amorphous Ta73La27 oxide
functional: r2SCAN+rVV10
remark: a learned potential made the glass
electronic dielectric constant: 4.12
zero-frequency dielectric constant: 19.1

SrMg₃GeN₄ in I4₁/a, tetragonal
functional: r²SCAN
minimum Ge–N interatomic distance: 1.87 angstrom
minimum Mg–N interatomic distance: 2.00 angstrom
minimum Sr–N interatomic distance: 2.73 angstrom